| Compound | Space group | Functional | EFG tensor eigenvalue Vzz for La [×10²¹ V/m²] | Quadrupole asymmetry parameter for lanthanum | Absolute value of eQV_zz/h at the lanthanum nucleus [MHz] | Highest-frequency La NQR line [MHz] | EFG tensor eigenvalue Vzz for Ti [×10²¹ V/m²] | Quadrupole asymmetry parameter for titanium |
|---|---|---|---|---|---|---|---|---|
| LaTiNbGe2 | I-4m2 | r²SCAN | -8.44 | 0.00 | 42.0 | 9.01 | 1.96 | 0.24 |